According to DFT-r2SCAN, Fe4HfN5 (R3m) has a volume of the unit cell (hexagonal axes, 30 atoms) of 340.2 Å³.
At the r2SCAN+rVV10 level, tetragonal NiPd3Cu3H3 (No. 107) shows a volume of the unit cell of 192.0 Å³, a number of formula units Z of 2 and a volume per atom of 9.600 Å³.
According to DFT-PBEsol, HfNiGe (P4/nmm) has a volume of the unit cell (Z = 2) of 91.15 Å³.
According to DFT-r2SCAN, triclinic Zn2CuAl2Te6 (No. 1) has a volume of the unit cell (Z = 1) of 325.9 Å³.